YAuZn3 [Cmcm]
functional: r²SCAN
elastic constant C11: 134 GPa
elastic constant C12: 88.8 GPa
elastic constant C13: 56.2 GPa
elastic constant C22: 123 GPa
elastic constant C23: 86.8 GPa
elastic constant C33: 132 GPa

praseodymium zirconate pyrochlore
functional: r²SCAN
elastic constant C11: 293 GPa
elastic constant C12: 115 GPa
elastic constant C44: 95.3 GPa

Cu2Ca3SrO6 [#8]
functional: r²SCAN and HSE06
elastic constant C44: 48.5 GPa
elastic constant C55: 56.6 GPa
elastic constant C66: 97.1 GPa
elastic constant C15: 25.7 GPa
elastic constant C25: 17.2 GPa
elastic constant C35: -6.9 GPa

Ga7Co2Mg3 [#15]
functional: r²SCAN
elastic constant C46: -1.4 GPa

SnSiO3 [#148]
functional: r²SCAN+rVV10
elastic constant C11: 270 GPa
elastic constant C12: 75.7 GPa
elastic constant C13: 9.2 GPa
elastic constant C33: 26.3 GPa
elastic constant C44: 23.8 GPa
elastic constant C14: 4.9 GPa

Au6AgCr [#123]
functional: r²SCAN
elastic constant C11: 162 GPa
elastic constant C12: 127 GPa
elastic constant C13: 129 GPa
elastic constant C33: 161 GPa
elastic constant C44: 34.7 GPa
elastic constant C66: 33.1 GPa

RuCoTe4 [#14]
functional: r²SCAN
elastic constant C46: -4.9 GPa

Ga3InRh4Sr2 [#115]
functional: r²SCAN
elastic constant C11: 146 GPa
elastic constant C12: 67.0 GPa
elastic constant C13: 86.4 GPa
elastic constant C33: 139 GPa
elastic constant C44: 30.4 GPa
elastic constant C66: 36.0 GPa

KAsClF3 [#2]
functional: r²SCAN
elastic constant C24: 0.1 GPa
elastic constant C25: -0.2 GPa
elastic constant C26: -0.6 GPa
elastic constant C34: -1.1 GPa
elastic constant C35: -3.6 GPa
elastic constant C36: -2.6 GPa

MoTaB2 [#38]
functional: r²SCAN
elastic constant C44: 237 GPa
elastic constant C55: 199 GPa
elastic constant C66: 255 GPa

In4Pd2Ba3 [#12]
functional: r²SCAN
elastic constant C46: 5.2 GPa

SnZr6C [#148]
functional: r²SCAN
elastic constant C15: -9.4 GPa